First-principles data

Task: estimate the DFT-r2SCAN result for CaCdSiO4 in Pnma.
Answer: formation energy per atom -2.72 eV/atom